derived from diffusion Monte Carlo on cohesion (with LDA's fixed nodes) and from the RPA on formation and cohesion (on r2SCAN's orbitals) predicts that Al₂CS in I4̄2d, No. 122 has a shortfall of the RPA's cohesive energy of 0.26 eV per atom.